Calculated properties

Compound, Symmetry, Functional, Result
FNiO2, C2221, PET-OMat-S (machine-learned potential), VRH shear modulus G 30.17 GPa; E_Hill 78.50 GPa; isotropic Poisson ratio (VRH) 0.301; longitudinal acoustic velocity (polycrystalline average) 5.000 km s⁻¹; S-wave velocity of the polycrystalline material 2.668 km s⁻¹; Debye temperature from elastic constants 402.2 K
Cs2MgS4Sn, I-42m, PBEsol, VRH shear modulus G 12.57 GPa; E_Hill 32.09 GPa; stiffness matrix element C11 43.02 GPa; stiffness matrix element C12 9.22 GPa; stiffness matrix element C13 7.21 GPa; stiffness matrix element C33 92.98 GPa
CsBiS2, R3m, PET-OMat-S (machine-learned potential), VRH shear modulus G 18.10 GPa; E_Hill 46.39 GPa; stiffness matrix element C11 59.21 GPa; stiffness matrix element C12 22.01 GPa; stiffness matrix element C13 22.41 GPa; stiffness matrix element C33 67.46 GPa
Al3MnSi2Zr3, P-62m, SevenNet-l3i5 (machine-learned potential), VRH shear modulus G 49.28 GPa; E_Hill 130.3 GPa; stiffness matrix element C11 171.8 GPa; stiffness matrix element C12 85.30 GPa; stiffness matrix element C13 103.3 GPa; stiffness matrix element C33 175.2 GPa
O8Sc4Sn, C2/m, MACE-MPA-0 (machine-learned potential), VRH shear modulus G 49.17 GPa; E_Hill 129.6 GPa; isotropic Poisson ratio (VRH) 0.318; longitudinal acoustic velocity (polycrystalline average) 6.855 km s⁻¹; S-wave velocity of the polycrystalline material 3.543 km s⁻¹; Debye temperature from elastic constants 491.0 K